| Formula | Space group | Theory | ΔHf [eV atom⁻¹] |
|---|---|---|---|
| MgCuZn2Se4 | I-42m | PBEsol | -0.60 |
| InNb(PO4)2(SO4) | Cc | r2SCAN | -2.20 |